According to HSE06 hybrid DFT, LiHSO4 (P1) has a calculated E_gap of 7.80 eV.
According to r2SCAN+rVV10, NbMoSi4 (P4/mmm) has a volume per atom of 13.9 Å³ per atom.